{"compound": "Ti3GeO", "space_group": "Cmcm", "method": "SevenNet-l3i5 (machine-learned potential)", "lowest Γ-point phonon frequency excluding acoustic modes (imaginary reported as negative) [cm^-1]": 104.9}
{"compound": "MnCs3F7", "space_group": "P4/mbm", "method": "r2SCAN+U", "maximum phonon frequency [cm^-1]": 661, "highest LO phonon frequency at Γ [cm^-1]": 654, "DOS-weighted average phonon frequency ω_av [cm^-1]": 225, "Debye characteristic temperature from the first moment of the phonon spectrum [K]": 431, "max. phononic bandgap width [cm^-1]": 159, "zero-point energy correction [meV/atom]": 41.8}
{"compound": "V4Ti2O9", "space_group": "P-3c1", "method": "r2SCAN+U", "remark": "without scattering by spins", "a-axis lattice thermal conductivity κ_lat at 300 K (r2SCAN+U, phonon BTE) [W/mK]": 15.51, "lattice thermal conductivity along the b axis at 300 K (BTE, r2SCAN+U) [W/mK]": 15.51, "κ_ph ∥ c (300 K, BTE, r2SCAN with Hubbard U) [W/mK]": 14.10, "largest principal value of the r2SCAN+U BTE lattice thermal conductivity tensor at 300 K [W/mK]": 15.51, "orientation-averaged κ_ph at 300 K with all elements monoisotopic (Boltzmann transport, r2SCAN with a Hubbard U correction) [W/mK]": 15.23}
{"compound": "IrMgSi2", "space_group": "Cmcm", "method": "DFT (r2SCAN)", "Fermi-level density of states g(E_F) in the presence of SOC [per eV per atom]": 0.27, "cohesive energy with SOC [eV per atom]": 4.90}
{"compound": "AlGaIr2Fe2Ti2", "space_group": "P-4m2", "method": "DFT (r2SCAN)", "V_zz at the Al nucleus [×10²¹ V/m²]": -0.045, "Al quadrupolar asymmetry parameter η_Q": 0.00, "magnitude of C_Q(Al) [MHz]": 0.159, "highest nuclear quadrupole resonance frequency of aluminum [MHz]": 0.048}
{"compound": "Ru3CuSr4O12", "space_group": "I4/mmm", "method": "r2SCAN+U", "mean Bader atomic volume of strontium [Å^3]": 15.8, "mean Bader atomic volume of copper [Å^3]": 8.0, "mean Bader atomic volume of ruthenium [Å^3]": 9.7, "mean Bader atomic volume of oxygen [Å^3]": 12.0}
{"compound": "HfY2O5", "space_group": "Pnma", "method": "DFT (r2SCAN)", "calculated E_gap [eV]": 4.29}
{"compound": "Sc4GaC2Sb", "space_group": "P-6m2", "method": "MACE-MPA-0 (machine-learned potential)", "lowest Γ-point phonon frequency excluding acoustic modes (imaginary reported as negative) [cm^-1]": 58.78}
{"compound": "GaInPAs", "space_group": "P3m1", "system": "biaxially strained by +1.6% in the (10-10) plane", "method": "hybrid DFT (HSE06)", "calculated E_gap [eV]": 0.58}
{"compound": "Tl2ZnVF6", "space_group": "Fm-3m", "method": "r2SCAN+U shifted to the HSE06 gap", "n(0)": 1.81, "clamped-ion dielectric permittivity ε(∞)": 3.28, "refractive index at 589 nm": 1.85, "direct absorption onset at α = 1 μm⁻¹ [eV]": 3.94, "calculated absorption onset energy minus bandgap [eV]": 1.47, "direct absorption onset at α = 10 μm⁻¹ [eV]": 5.54}
{"compound": "Mo2TaO6", "space_group": "P-42_1m", "method": "r2SCAN+U", "bulk modulus B_0 [GPa]": 235}
{"compound": "amorphous Ge46Ga12Sb11Se31", "method": "r2SCAN+rVV10", "remark": "a learned potential made the glass; this method failed its lab check; its conductivities tend to be low", "vibrational thermal conductivity at 100 K in the Allen–Feldman model [W/mK]": 0.201, "vibrational thermal conductivity at 150 K in the Allen–Feldman model [W/mK]": 0.218, "vibrational thermal conductivity at 200 K in the Allen–Feldman model [W/mK]": 0.225, "vibrational thermal conductivity at 250 K in the Allen–Feldman model [W/mK]": 0.229, "vibrational thermal conductivity at 400 K in the Allen–Feldman model [W/mK]": 0.233, "vibrational thermal conductivity at 500 K in the Allen–Feldman model [W/mK]": 0.234}